1. monoclinic W2TaHfO8 (space group C2/m), lattice parameters set to HfTaTi2O8 values: DFT (r2SCAN) average distance from each atom to its closest neighbor 1.996 Å, mean distance d_avg of the 6 nearest atoms from the W site 2.022 Å